Within r²SCAN+rVV10, L12 AuNi3 (remark: another spin order may be lower) is found to have a net moment per formula unit of 2.05 μB.